First-principles data

orthorhombic CdSnF4 [Aem2] by a switching path (energies and Berry phases in r2SCAN+rVV10) => theoretical polarization switching field 14.7 MV/cm
Mg3TeO6 [R3] by a switching path (energies and Berry phases in r2SCAN) => theoretical polarization switching field 72.5 MV/cm
SbF3 [Ama2] by a switching path (energies and Berry phases in r2SCAN) => theoretical polarization switching field 21.1 MV/cm